First-principles data

* alpha-FeSO4, at 300 kelvin: r2SCAN+U median MFP of heat-carrying phonons 15 nm, κ-weighted median phonon speed 2.9 km/s, median lifetime of the phonons responsible for heat conduction 5.0 ps
* Al2Th3C2 (space group I4/mmm, No. 139): DFT-r2SCAN distance between the nearest aluminum and carbon atoms 2.05 angstrom, distance between the nearest thorium and carbon atoms 2.47 angstrom, distance between the nearest thorium and aluminum atoms 3.28 angstrom
* Mo2ScO6N (space group Pa-3, No. 205): DFT-r2SCAN volume 19 Å³ per atom
* RhMgSc4 (space group F-43m, No. 216): DFT-r2SCAN average partial charge on scandium by Bader partitioning 1.03 e, average partial charge on magnesium by Bader partitioning -0.63 e, average partial charge on rhodium by Bader partitioning -3.01 e
* Sr2Ga3Al5 (space group P-4m2): DFT-r2SCAN L* 82, a* (CIELAB colour) 1, b* coordinate in CIELAB colour space -4, metric chroma C*ab 4
* PtPd2CuO6 (space group Cmmm, No. 65): r2SCAN+U absorption cross section per particle volume (C_abs/V) for a small sphere immersed in water, 400 to 700 nm 13 μm²/μm³, absorption cross section per particle volume (C_abs/V) for a small sphere immersed in water, 700 to 1350 nm 4.8 μm²/μm³
* PNO5 (space group P212121, No. 19): r2SCAN+rVV10 mass density 2.42 g cm⁻³, energy above the convex hull of competing phases 24 meV/atom, cohesive energy of the solid 4.39 eV/atom
* AmAl3EuO7 (space group Cmm2, No. 35): DFT-r2SCAN ΔHf -3.3 eV/atom
* PtCaGeO6 (space group P-31c, No. 163): PBEsol+U highest infrared-active longitudinal optical mode frequency 638 cm⁻¹
* TlAgSe2 (space group R-3m, No. 166), -1.2% (11-20) biaxial strain: DFT-HSE06 (remark: doubtful: the cells may differ in a second way, such as a distortion that only some of them made, so their differences needn't come from the stated change; without LO-TO splitting) highest optical phonon frequency at Γ 176 cm⁻¹
* Al3PtZr3Si2 (space group P-62m, No. 189): DFT (LDA) calculated energy band gap 0.0 eV
* arsenopyrite-type RuSbS, interstitial H atom: r2SCAN with HSE06 band edges 0–0 transition energy for hole capture starting from charge state 0 1.23 eV, Franck–Condon relaxation energy on hole trapping by the 0 charge state 0.24 eV, mean phonon energy Eph for capture of a hole by the 0 charge state 46 meV, Huang–Rhys factor (lower bound) for hole capture in the 0 charge state 5.2, classical barrier for nonradiative hole capture in charge state 0 1.04 eV, peak emission energy Eem for hole capture at charge 0 (if radiative) 0.99 eV